Computed values

B2Ru3Si2 (Cmmm, #65) was studied in r2SCAN+SOC, where its unit cell volume (Z = 2) equals 152.0 Å³.

Within r²SCAN, Si5Y (P-1, #2) is found to have a unit cell volume (72 atoms) of 1485 Å³.